According to r2SCAN + spin-orbit coupling, CB electrons in monoclinic Y7ScO12 (#15) has a thermopower at 300 K for a doping level of 1e+18 cm⁻³ of -435 μV K⁻¹, a thermopower at 300 K for a doping level of 1e+19 cm⁻³ of -242 μV K⁻¹, a thermopower at 300 K for a doping level of 1e+20 cm⁻³ of -86 μV K⁻¹ and a thermopower at 300 K for a doping level of 1e+21 cm⁻³ of -20 μV K⁻¹. At the r2SCAN meta-GGA level, tetragonal Ta3Au4 (#139) shows an atomic volume of 17.4 Å3/atom. At the r2SCAN with HSE06 band edges level, a native O interstitial in orthorhombic perovskite calcium zirconium trioxide shows a zero-phonon line (ZPL) for hole capture at q = -1 of 2.92 eV and an E_rel (h⁺ capture at q = -1) of 2.23 eV. At the r2SCAN+rVV10 shifted to the HSE06 gap level, Cu(NH3)2Br (C2/c) shows a direct absorption onset at α = 1 μm⁻¹ of 4.46 eV, a computed energy difference ΔE (absorption onset minus band gap) of 0.97 eV, a direct absorption onset at α = 10 μm⁻¹ of 4.75 eV, a linear absorption coefficient (direct transitions, 589 nm) of 0.00 per μm and an ideal solar cell efficiency for a 0.5 μm thick absorber with direct absorption only of 0.1 %. At the r2SCAN with HSE06 band edges level, Ti-site Cu in rutile (titanium(IV) oxide) (remark: further charges may be stable) shows a PL band width W(300 K) for electron capture by the -1 state of 0.56 eV. At the DFT (PBEsol) level, Mg3Zn3S5Se (P1) (-2.4% uniaxial strain along [100]) shows an electron effective mass m* of 0.20 m_e. According to r2SCAN meta-GGA, monoclinic HfNi2N (#13) has a formation energy of -0.93 eV/atom. According to r2SCAN meta-GGA, monoclinic Ba6PdAg3 (#14) has a Ba–Pd nearest-neighbor distance of 3.12 angstrom and a Ba–Ag nearest-neighbor distance of 3.28 angstrom.